1. Mo2IrB2 [Immm]: r2SCAN meta-GGA cell volume V 112.7 Å³, number of formula units Z 2
2. Zr4Ru3Rh [Amm2]: HSE06 hybrid DFT unit cell volume 280.3 Å³, number of atoms in the cell 16
3. HfZrS6 [Pm]: HSE06+D3 volume of the conventional unit cell 157.3 Å³, number of formula units Z 1
4. Zn2N [R-3m]: r2SCAN meta-GGA unit cell volume (hexagonal axes) 266.4 Å³, number of atoms in the cell 18
5. Cr7C3 [Pnma]: DFT-LDA volume of the unit cell (Z = 4) 355.2 Å³
6. TaRe [Pm-3m]: MS2 unit cell volume 31.80 Å³, number of atoms in the cell 2
7. AlVO4 [Cmmm]: DFT (PBE) unit cell volume 114.2 Å³, number of atoms in the cell 12
8. PbSnF4 [Aem2]: r2SCAN+rVV10 unit cell volume (Z = 4) 384.2 Å³, volume per atom 16.01 Å³
9. Au5CuBi4 [I4]: r2SCAN meta-GGA unit-cell volume 452.2 Å³, number of atoms in the cell 20
10. Rb2Na2TeSe [P4mm]: r2SCAN+rVV10 volume of the conventional unit cell (6 atoms) 200.7 Å³
11. KAlSn [P63/mmc]: r2SCAN meta-GGA unit-cell volume 203.2 Å³, number of atoms in the cell 6
12. Li2ZrCl6 [R-3]: r2SCAN+rVV10 cell volume (hexagonal axes) 602.6 Å³, number of atoms in the cell 27, volume per atom 22.32 Å³